Computed values

1. Hf4Ge3Sn in R3m: PET-MAD-S 1.6 (machine-learned potential) (remark: doubtful: it relaxed to a cell whose proportions differ from the given one's by over 8%) volume of the conventional unit cell (hexagonal axes) 498.3 Å³, number of formula units Z 3, volume per atom 20.76 Å³
2. W3MoN4 in Fmm2: DFT (r2SCAN) volume of the conventional unit cell (64 atoms) 654.4 Å³
3. B2 VRu in Pm-3m: DFT (PBEsol) cell volume 26.21 Å³, number of formula units Z 1, volume per atom 13.11 Å³
4. MoPd5Ag2 in I4/mmm: EAM (force field) volume of the unit cell (Z = 2) 251.6 Å³
5. RbB3S5 in P1: r2SCAN+SOC conventional cell volume (Z = 1) 198.8 Å³
6. Y9AlGe3S21 in R3: DFT (r2SCAN) conventional cell volume (hexagonal axes) 4362 Å³, number of atoms in the cell 204
7. YSc2GaN4 in I-4m2: DFT (PBEsol) cell volume (Z = 2) 187.9 Å³
8. CaMgAgInSe4 in I-4: DFT (r2SCAN) volume of the conventional unit cell 467.9 Å³, number of atoms in the cell 16
9. TlBiS2 in R-3m: r2SCANh unit cell volume (hexagonal axes) 326.7 Å³, number of formula units Z 3, volume per atom 27.22 Å³
10. Ir3Co4 in Imm2: MACE-MPA-0 (machine-learned potential) (remark: not the ground state) cell volume V 177.6 Å³, number of formula units Z 2
11. YRh5 in P6/mmm: DFT (r2SCAN) conventional cell volume 99.78 Å³, number of atoms in the cell 6
12. Au2CuIn2Sn in R3m: DFT (PBEsol) unit cell volume (hexagonal axes) 388.1 Å³, number of atoms in the cell 18
13. TiTaCu2 in Fm-3m: DFT (LDA) cell volume (Z = 4) 222.0 Å³
14. ZrAu6Al in P4/mmm: EAM (force field) (remark: doubtful: it relaxed to a cell whose proportions differ from the given one's by over 8%) unit-cell volume 145.2 Å³, number of atoms in the cell 8
15. Ba4OF6 in P63mc: DFT (r2SCAN) unit-cell volume 442.6 Å³, number of formula units Z 2, volume per atom 20.12 Å³
16. CaI2 in Pnma: DFT (PBEsol) volume of the conventional unit cell 482.2 Å³, number of formula units Z 4